Formula & Symmetry & Theory & Result \\
\hline
Mg₆TeS₅ & Cm & PBEsol & conventional cell volume (Z = 2) 578.0 Å³ \\
SrCaNI & R3̄m & AM05 & conventional cell volume (hexagonal axes) 584.5 Å³; number of formula units Z 6 \\